{"formula": "HgAg2SiTe2Se2", "sg": "Fmm2", "xc": "r2SCAN+rVV10", "remark": "has imaginary modes; may be too low, without LO-TO splitting", "highest phonon frequency [cm-1]": 402}
{"formula": "Rb2SeCl6", "sg": "Fm-3m", "xc": "r2SCAN+rVV10", "highest phonon frequency [cm-1]": 323, "highest longitudinal phonon frequency at gamma [cm-1]": 321, "mean phonon frequency [cm-1]": 135, "Debye temperature of the mean phonon frequency [K]": 260, "widest phonon gap [cm-1]": 73, "zero point energy [meV/atom]": 25.2}